Formula & Symmetry & Method & Result \\
\hline
MoCr2Al & Fm-3m, cubic & PET-OMat-S (machine-learned potential) & unit cell volume 219.6 Å³; number of formula units Z 4 \\
VH2 (vanadium dihydride) & I4/mmm, tetragonal & r2SCAN meta-GGA & conventional cell volume (6 atoms) 39.60 Å³ \\
Sc2Mg3Ni2 & Cmmm, orthorhombic & r2SCAN meta-GGA & cell volume 267.5 Å³; number of formula units Z 2 \\
V3SnC2 & P6_3/mmc, hexagonal & r2SCAN meta-GGA & cell volume 142.6 Å³; number of atoms in the cell 12; volume per atom 11.88 Å³ \\
TlGaSe2 (thallium gallium selenide) & I222, orthorhombic & PET-OMat-S (machine-learned potential) & cell volume 441.7 Å³; number of formula units Z 4 \\
H2CdSnO4 & Pm, monoclinic & MACE-MPA-0 (machine-learned potential) & volume of the conventional unit cell 84.79 Å³; number of formula units Z 1 \\
PtCuGa & Imm2, orthorhombic & r2SCAN meta-GGA & unit cell volume (6 atoms) 82.20 Å³; volume per atom 13.70 Å³ \\
LiOsO3 (lithium osmate) & Pnna, orthorhombic & r2SCAN meta-GGA & conventional cell volume 212.2 Å³; number of atoms in the cell 20; volume per atom 10.61 Å³ \\